DFT results

Task: estimate the DFT-PBEsol result for rock-salt calcium telluride.
Answer: cell volume 249.9 Å³ and number of formula units Z 4

Q: What does DFT-PBEsol give for PdAgCu (P3m1)?
A: The cell volume (3 atoms) is 42.75 Å³.

Task: estimate the WC result for NaPSe$_{2}$ (R3m).
Answer: cell volume (hexagonal axes) 257.2 Å³ and number of formula units Z 3

Task: estimate the DFT (r2SCAN) result for Mn$_{2}$Pt$_{6}$Ni (Fmmm) (remark: not the ground state).
Answer: cell volume 523.1 Å³ and number of atoms in the cell 36

Task: estimate the GFN1-xTB (tight binding) result for NiSi (P63/mmc).
Answer: cell volume 56.73 Å³ and number of atoms in the cell 4

Task: estimate the PET-OMat-S (machine-learned potential) result for CGe11Si2 (R3m).
Answer: cell volume (hexagonal axes, Z = 3) 909.4 Å³ and volume per atom 21.65 Å³

Task: estimate the r2SCAN+rVV10 result for Tl$_{4}$V$_{2}$O$_{7}$ (thallium pyrovanadate) (P$\bar{3}$m1).
Answer: cell volume 230.0 Å³, number of formula units Z 1 and volume per atom 17.69 Å³

Q: What does DFT-PBEsol give for V$_{6}$SnSb (Pm$\bar{3}$)?
A: The cell volume is 116.6 Å³ and the number of atoms in the cell is 8.